First-principles data

With DFT (r2SCAN), we obtain for NbRh$_5$Si (space group P4/mmm) a resistivity times mean free path along worst axis of 11.5 ×10⁻¹⁶ Ω m².
With r2SCAN+rVV10, we obtain for Cu$_2$SeO$_6$ (space group P-1) a volume of 12.5 Å³ per atom.
With r2SCAN with HSE06 band edges, we obtain for Nb on Mo's site in Mg2Mo3O8 (space group P63mc) a transition level above valence band (+1/0) of 0.75 eV, a transition level below conduction band (+1/0) of 1.16 eV, a transition level above valence band (0/-1) of 1.40 eV and a transition level below conduction band (0/-1) of 0.50 eV.
Calculations on free holes in Pb$_3$ZrTi$_2$O$_9$ (space group Cm) with HSE06+SOC yield a highest power factor over relaxation time (300 K) of 7.0 ×10¹⁰ W/(m K² s), a highest power factor over relaxation time (600 K) of 18 ×10¹⁰ W/(m K² s) and a highest power factor over relaxation time (900 K) of 29 ×10¹⁰ W/(m K² s).
With AFQMC on cohesion (with the RPA's size correction), we obtain for BaMg$_2$O$_3$ (space group Immm) a cohesive energy by AFQMC of 5.12 eV per atom and a share of the cohesive energy that comes from correlation of 34 %.
With DFT (r2SCAN), we obtain for Li24CuZn7P4 (space group P3m1) an energy above competing phases of 61 meV/atom and a cohesive energy of 2.20 eV/atom.
Calculations on HfAgSi (space group P-6m2) with DFT (r2SCAN) (remark: metallic, and in good metals electrons carry most of the heat) yield a bulk over shear modulus of 2.71, a longitudinal sound speed of 4.59 km/s, a transverse sound speed of 2.28 km/s, a mean sound speed of 2.56 km/s, a Debye temperature of 297 K and a minimum lattice thermal conductivity of 0.77 W/(m K).
Calculations on BaSbH (space group P1) (+3% biaxial strain in the (010) plane, other dimensions held) with AM05 yield a theoretical smallest direct gap of 0.449 eV.
With r2SCAN+rVV10, we obtain for Ba3Si2P4 (space group C2/c) an elastic constant (C46) of 0.4 GPa.
Calculations on Ti$_8$AuSn$_2$ (space group C2/m) with DFT (r2SCAN) yield a states at the Fermi level of 0.70 per eV per atom.
Calculations on Zn$_3$BeSe$_4$ (space group P-43m) with DFT (r2SCAN) yield an electron effective mass of 0.17 electron masses.
With DFT (r2SCAN), we obtain for Ni$_7$Si (space group Fm-3m) a shear modulus of 104 GPa and a Young's modulus of 271 GPa.
Calculations on Ni5GeO4(BO3)2 (space group Pmc21) with r2SCAN+U yield a magnetic moment of 0.11 μB per atom.
Calculations on Pt$_3$Tl (space group Pm-3m) with hybrid DFT (HSE06) yield a bulk modulus of 205 GPa.
With DFT (r2SCAN), we obtain for YSc$_2$Ga$_9$ (space group P4/mmm) a bulk modulus of 79 GPa.
With hybrid DFT (HSE06), we obtain for RbIBrF (space group R3m) a theoretical band gap of 2.94 eV.
Calculations on orthorhombic B2 Co2 Mn1 Ni1 (space group Fmm2, orthorhombic) (shear strain of +1.5% between the [001] and [100] directions) with DFT-PBEsol (remark: without LO-TO splitting) yield a highest zone-center phonon of 562 cm⁻¹.
Calculations on the (110) surface plane of La$_2$Pd$_2$In (space group P4/mbm) (terminated by La over 2 In) with DFT (r2SCAN) yield a work function of 3.03 eV.
With r2SCAN+U, we obtain for AgCdFeF$_6$ (space group P4$_2$nm) a distance to the next valence band of its spin of 0.00 eV.
Calculations on Ag$_3$SbTe$_4$ (space group Pmn2$_1$) with DFT-PBEsol yield a density of states within about 0.4 eV of the Fermi level of 0.353 states/eV per atom.
With DFT (r2SCAN), we obtain for ScSe$_2$ (space group C2/m) a bulk modulus of 68 GPa.
Calculations on CaPd$_2$Si$_2$ (space group P4/nmm) with DFT (r2SCAN) yield a states at the Fermi level of 0.42 per eV per atom.
Calculations on Ag$_2$PoSe$_3$ (space group C2/c) with r2SCAN+rVV10 yield a theoretical band gap of 0.00 eV.
With DFT (r2SCAN), we obtain for Sc$_2$NiAg (space group P4/mmm) a colour CIELAB (L*) of 66, a colour CIELAB (a*) of 6, a colour CIELAB (b*) of -1 and a colour CIELAB (C*) of 6.
With r2SCAN+rVV10, we obtain for Pr$_2$(C$_2$O$_4$)$_3$·6H$_2$O (space group P2$_1$/c) a nearest neighbours (H–O) of 0.98 Å, a nearest neighbours (C–O) of 1.24 Å and a nearest neighbours (Pr–O) of 2.44 Å.
With rev-vdW-DF2, we obtain for 3R-molybdenum disulfide (at 1 GPa) a lowest optical phonon at the zone centre (negative if imaginary) of 283.6 cm⁻¹.
Calculations on MgTi$_2$O$_2$(PO$_4$)$_2$ (space group P2$_1$/c) (at 300 K) with DFT (r2SCAN) yield a lattice thermal conductivity (a) of 5.9 W/(m K), a lattice thermal conductivity (b) of 5.4 W/(m K) and a lattice thermal conductivity (c) of 5.4 W/(m K).
Calculations on C$_4$H$_{12}$F$_{10}$N$_2$Th$_2$ (space group P2$_1$/c) with r2SCAN+rVV10 yield an elastic constant (C44) of 35.2 GPa, an elastic constant (C55) of 34.4 GPa, an elastic constant (C66) of 22.6 GPa, an elastic constant (C15) of 11.6 GPa, an elastic constant (C25) of 4.2 GPa and an elastic constant (C35) of -22.0 GPa.
Calculations on Mg2MnWO6 (space group R3) with r2SCAN+U, with HSE06's ε∞ yield a static dielectric constant of 16.3.
With r2SCAN+rVV10, we obtain for C12H22ClNO4 (space group P21) a shear modulus of 6.7 GPa, a Young's modulus of 17.6 GPa, a Poisson ratio of 0.30, a density of 1.44 g/cm³, a hydrostatic bulk modulus of 14.7 GPa and a universal anisotropy index of 0.59.
Calculations on In$_2$TeSe$_4$ (space group I4/m) with r2SCAN+rVV10 and r2SCAN yield an electron Frohlich coupling of 0.643, an electron polaron binding of 14 meV, an electron polaron mass of 0.25 m_e and a mean longitudinal polar phonon of 22 meV.
With hybrid DFT (HSE06), we obtain for sodium chloride (space group P4$_2$/mnm) a theoretical band gap of 6.17 eV. Measurements on NaCl (cubic, Fm-3m) find a band gap of 8.8 eV.